DFT results

Ag2Al3La in P6/mmm by DFT (PBEsol) -> entropy at 298.15 K 205.98 J/(mol K)
CoW2 in Cmcm by PBEsol+DMFT -> electronic heat capacity coefficient γ 5.298 mJ/(mol K²)
Ge4Li4Sm3 in Immm by r2SCAN meta-GGA -> energy above hull 0.0 meV/atom, states at Fermi level 0.23 per eV per atom, unenhanced Sommerfeld coefficient 5.9 mJ/(mol K²), density 5.93 g/cm³
CoGa2Hf6 in P-62m by r2SCAN meta-GGA -> energy above hull 11 meV/atom, cohesive energy 5.79 eV/atom, unenhanced Sommerfeld coefficient 22.68 mJ/(mol K²), density 12.28 g/cm³, formation energy with spin-orbit coupling -0.396 eV/atom
FeHfZr in C2/m by r2SCAN meta-GGA -> energy above hull 161 meV/atom, cohesive energy 5.55 eV/atom, states at Fermi level 0.77 per eV per atom, unenhanced Sommerfeld coefficient 5.46 mJ/(mol K²), density 9.61 g/cm³, formation energy with spin-orbit coupling 0.013 eV/atom
Ba2Cu3F12Rh in R-3m by r2SCAN meta-GGA -> energy above hull 109 meV/atom, cohesive energy 4.27 eV/atom, states at Fermi level 0.49 per eV per atom, unenhanced Sommerfeld coefficient 20.7 mJ/(mol K²), density 5.06 g/cm³
SiTa2 in I4/mcm by r2SCAN meta-GGA -> specific heat at 300 K 0.176 J/(g K), electrons part of heat capacity 1.2 J/(mol K)
La8IrIn2 in C2/m by r2SCAN meta-GGA -> energy above hull 30 meV/atom, cohesive energy 4.39 eV/atom, states at Fermi level 0.95 per eV per atom, unenhanced Sommerfeld coefficient 24.5 mJ/(mol K²), density 7.28 g/cm³, formation energy with spin-orbit coupling -0.449 eV/atom
Ag4In4Sr3 in Immm by r2SCAN meta-GGA -> energy above hull 63 meV/atom, cohesive energy 2.77 eV/atom, states at Fermi level 0.59 per eV per atom, unenhanced Sommerfeld coefficient 15.3 mJ/(mol K²), density 6.36 g/cm³
Al5BiCa5 in P-6m2 by r2SCAN meta-GGA -> energy above hull 29 meV/atom, cohesive energy 3.26 eV/atom, states at Fermi level 0.13 per eV per atom, unenhanced Sommerfeld coefficient 3.4 mJ/(mol K²), density 3.20 g/cm³, formation energy with spin-orbit coupling -0.471 eV/atom
BaGa4Pt2Rh in R-3m by r2SCAN meta-GGA -> energy above hull 82 meV/atom, cohesive energy 4.49 eV/atom, states at Fermi level 0.55 per eV per atom, unenhanced Sommerfeld coefficient 10.48 mJ/(mol K²), density 9.84 g/cm³, formation energy with spin-orbit coupling -0.705 eV/atom
Cu2MgTa in Fm-3m by PET-OMAD-S (machine-learned potential) -> lowest optical phonon at the zone centre (negative if imaginary) 131.9 cm⁻¹, mean linear thermal expansion coefficient at 300 K 11.84 10⁻⁶/K, mean Grüneisen parameter at 300 K 1.774, heat capacity at constant pressure at 300 K 95.28 J/(mol K), entropy at 298.15 K 136.88 J/(mol K)
AgBr3H4N in P-4m2 by r2SCAN meta-GGA -> energy above hull 0.0 meV/atom, cohesive energy 2.84 eV/atom, states at Fermi level 0.15 per eV per atom, unenhanced Sommerfeld coefficient 3.15 mJ/(mol K²), density 3.95 g/cm³
inverse perovskite AlNTi3, +3% biaxial strain in the (111) plane by PBEsol+DMFT -> electronic heat capacity coefficient γ 13.785 mJ/(mol K²)
ThCr2Si2-type As2Rh2Sr by PBEsol+DMFT -> electronic heat capacity coefficient γ 8.330 mJ/(mol K²)
AlCNb2 MAX phase in P6_3/mmc by PBEsol+DMFT -> electronic heat capacity coefficient γ 4.448 mJ/(mol K²) [experiment: Sommerfeld coefficient = 6 mJ/(mol K²) (MAX phase, low-temperature heat capacity)]